Computed values

Mg2CoNiGe2 in Ibam was studied in r2SCAN, where its electric field gradient V_zz at Ge equals -2.46 ×10²¹ V/m², its EFG asymmetry parameter η at the Ge site equals 0.12, its Ge NQCC (absolute value) equals 11.7 MHz and its highest-frequency Ge NQR line equals 1.94 MHz.

Within r2SCAN, Sn4InPd3Sr2 in No. 115 is found to have an electric field gradient V_zz at Sr of 2.88 ×10²¹ V/m², an EFG asymmetry parameter η at the Sr site of 0.46, a Sr NQCC (absolute value) of 21.3 MHz, a highest-frequency Sr NQR line of 3.48 MHz, an electric field gradient V_zz at In of -5.63 ×10²¹ V/m² and an EFG asymmetry parameter η at the In site of 0.00.

Within r2SCAN, Al4W2Sc in No. 139 is found to have an electric field gradient V_zz at Sc of 0.36 ×10²¹ V/m², an EFG asymmetry parameter η at the Sc site of 0.00, a Sc NQCC (absolute value) of 1.91 MHz, a highest-frequency Sc NQR line of 0.410 MHz, an electric field gradient V_zz at W of -35.5 ×10²¹ V/m² and an EFG asymmetry parameter η at the W site of 0.00.

BaCuBiSb in P4/nmm was studied in r²SCAN+rVV10, where its electric field gradient V_zz at Ba equals -0.48 ×10²¹ V/m², its EFG asymmetry parameter η at the Ba site equals 0.00, its Ba NQCC (absolute value) equals 2.71 MHz, its highest-frequency Ba NQR line equals 1.36 MHz, its electric field gradient V_zz at Cu equals -0.65 ×10²¹ V/m² and its EFG asymmetry parameter η at the Cu site equals 0.00.

Within r2SCAN, Y2O6Se in No. 142 is found to have an electric field gradient V_zz at Y of 6.60 ×10²¹ V/m², an EFG asymmetry parameter η at the Y site of 0.63, an electric field gradient V_zz at Se of -2.71 ×10²¹ V/m² and an EFG asymmetry parameter η at the Se site of 0.00.

Within r2SCAN, InRu5Zr2B2 in No. 127 is found to have an electric field gradient V_zz at Zr of 4.18 ×10²¹ V/m², an EFG asymmetry parameter η at the Zr site of 0.79, a Zr NQCC (absolute value) of 17.8 MHz, a highest-frequency Zr NQR line of 4.87 MHz, an electric field gradient V_zz at In of 4.72 ×10²¹ V/m² and an EFG asymmetry parameter η at the In site of 0.00.

Within r²SCAN+rVV10, C10H16BrCuN4S2 in C2/c is found to have an electric field gradient V_zz at Cu of 7.92 ×10²¹ V/m², an EFG asymmetry parameter η at the Cu site of 0.53, a Cu NQCC (absolute value) of 42.1 MHz, a highest-frequency Cu NQR line of 22.0 MHz, an electric field gradient V_zz at S of 22.0 ×10²¹ V/m² and an EFG asymmetry parameter η at the S site of 0.52.

Within r2SCAN, SnMo2Ti in No. 40 is found to have an electric field gradient V_zz at Ti of -1.66 ×10²¹ V/m², an EFG asymmetry parameter η at the Ti site of 0.03, a Ti NQCC (absolute value) of 9.93 MHz, a highest-frequency Ti NQR line of 2.13 MHz, an electric field gradient V_zz at Sn of 1.48 ×10²¹ V/m² and an EFG asymmetry parameter η at the Sn site of 0.99.

Within r2SCAN, SnMgYb in No. 189 is found to have an electric field gradient V_zz at Mg of 0.52 ×10²¹ V/m², an EFG asymmetry parameter η at the Mg site of 0.73, a Mg NQCC (absolute value) of 2.52 MHz and a highest-frequency Mg NQR line of 0.699 MHz.

InY2CaO in No. 123 was studied in r2SCAN, where its electric field gradient V_zz at Ca equals -1.36 ×10²¹ V/m², its EFG asymmetry parameter η at the Ca site equals 0.00, its Ca NQCC (absolute value) equals 1.34 MHz, its highest-frequency Ca NQR line equals 0.286 MHz, its electric field gradient V_zz at Y equals 4.43 ×10²¹ V/m² and its EFG asymmetry parameter η at the Y site equals 0.89.

ScNa2SbS4 in No. 74 was studied in r2SCAN, where its electric field gradient V_zz at Sc equals -0.84 ×10²¹ V/m², its EFG asymmetry parameter η at the Sc site equals 0.56, its Sc NQCC (absolute value) equals 4.49 MHz, its highest-frequency Sc NQR line equals 0.931 MHz, its electric field gradient V_zz at Sb equals -2.13 ×10²¹ V/m² and its EFG asymmetry parameter η at the Sb site equals 0.21.

NH2TeF5 in No. 4 was studied in r²SCAN+rVV10, where its electric field gradient V_zz at N equals -8.90 ×10²¹ V/m², its EFG asymmetry parameter η at the N site equals 0.53, its N NQCC (absolute value) equals 4.40 MHz, its highest-frequency N NQR line equals 3.88 MHz, its electric field gradient V_zz at Te equals -23.2 ×10²¹ V/m² and its EFG asymmetry parameter η at the Te site equals 0.27.

Within r²SCAN+U, Mn3Ca4SbO12 in No. 2 is found to have an electric field gradient V_zz at Sb of -0.99 ×10²¹ V/m², an EFG asymmetry parameter η at the Sb site of 0.77, a Sb NQCC (absolute value) of 13.0 MHz and a highest-frequency Sb NQR line of 3.57 MHz.

Within r²SCAN+U, NpLiBr5 in No. 15 is found to have an electric field gradient V_zz at Li of -0.023 ×10²¹ V/m², an EFG asymmetry parameter η at the Li site of 0.65, a Li NQCC (absolute value) of 0.022 MHz and a highest-frequency Li NQR line of 0.012 MHz.

Within r2SCAN, Mg2NiPdAs2 in Ibam is found to have an electric field gradient V_zz at Mg of -1.07 ×10²¹ V/m², an EFG asymmetry parameter η at the Mg site of 0.05, a Mg NQCC (absolute value) of 5.14 MHz, a highest-frequency Mg NQR line of 1.54 MHz, an electric field gradient V_zz at Ni of -3.33 ×10²¹ V/m² and an EFG asymmetry parameter η at the Ni site of 0.86.

Within r²SCAN+rVV10, Hg3AsSe4Br in No. 186 is found to have an electric field gradient V_zz at As of -13.6 ×10²¹ V/m², an EFG asymmetry parameter η at the As site of 0.00, an As NQCC (absolute value) of 102 MHz, a highest-frequency As NQR line of 51.1 MHz, an electric field gradient V_zz at Br of 0.59 ×10²¹ V/m² and an EFG asymmetry parameter η at the Br site of 0.00.